First-principles data

formula  symmetry  method  result
Sc₄C₂Ge  R3m  DFT-LDA  volume of the conventional unit cell (hexagonal axes, Z = 3) 373.5 Å³; volume per atom 17.79 Å³
Al₄GaInAs₆  Cm  r2SCAN meta-GGA  cell volume (Z = 2) 569.1 Å³